CeNi$_3$In$_6$ (Pmmn, #59) by r2SCAN meta-GGA → unit cell volume 398.2 Å³, number of atoms in the cell 20
HfTiZnGa (I$\bar{4}$m2, #119) by MS-B86bl → volume of the conventional unit cell (8 atoms) 133.1 Å³, volume per atom 16.64 Å³
Zr2CO2 (P21/m) by r²SCAN+rVV10 → volume of the unit cell 486.0 Å³, number of formula units Z 8
Sc$_4$Pd$_3$Zn (P4/mmm, #123) by MACE-MPA-0 (machine-learned potential) → conventional cell volume (8 atoms) 146.1 Å³
BaCa$_2$Cd (Cmcm, #63) by GGA-PBEsol → unit cell volume (Z = 4) 621.6 Å³, volume per atom 38.85 Å³
CsLiCdS$_2$ (P3m1, #156) by MS1 → unit cell volume 133.4 Å³, number of atoms in the cell 5
Ti$_3$SbH (P6$_3$/mmc, #194) by r2SCAN meta-GGA → cell volume 143.4 Å³, number of atoms in the cell 10, volume per atom 14.34 Å³
Sc6Zn5In (Cmmm) by PET-MAD-S 1.6 (machine-learned potential) → volume of the unit cell (24 atoms) 461.9 Å³